Computed values

YCa5 (space group P4/mmm, No. 123) by r2SCAN → density 1.95 g/cm³
MoSc (space group Pmma, No. 51) by r2SCAN → density 6.28 g/cm³, energy above competing phases 262 meV/atom, cohesive energy 4.57 eV/atom, states at Fermi level 0.88 per eV per atom
AlNbCo2 (space group P6_3/mmc, No. 194) by r2SCAN → density 7.23 g/cm³, energy above competing phases 165 meV/atom, cohesive energy 5.16 eV/atom, states at Fermi level 0.11 per eV per atom
melt-quenched amorphous Zr–Sc–Hf–O–N (30.3 at.% Zr, 2.8 at.% Sc, 2.1 at.% Hf, 56.4 at.% O and 8.4 at.% N) by r2SCAN+rVV10 (remark: a learned potential made the glass) → density 5.696 g/cm³, Young's modulus 134.874 GPa, mean coordination of the cations 6.289, mean bond length 2.134 Å, formation energy -3.390 eV/atom
melt-quenched amorphous SiAsSe (atomic ratio Si:As:Se = 7:16:77) by a learned potential → density 3.968 g/cm³, number density 31.959 atoms/nm³, mean coordination 2.305
Cu2Ni2Ca3Sb4 (space group P-3m1, No. 164) by r2SCAN → density 5.64 g/cm³
Ti4Co25 (space group I-43m) by r2SCAN → density 8.36 g/cm³, energy above competing phases 10 meV/atom, cohesive energy 4.82 eV/atom, states at Fermi level 0.95 per eV per atom
AlGa3N3P (space group Imm2, No. 44), Cm configuration, 42% heteroatomic pairs by r2SCAN → density 4.845 g/cm³, mean distance to the nearest neighbour 1.998 Å, lattice constant a 6.678 Å, lattice constant b 6.706 Å, lattice constant c 9.465 Å